DFT (r2SCAN) predicts that Ag2Ga2Sn [P4/mbm, No. 127] has an enthalpy of formation of 0.15 eV/atom.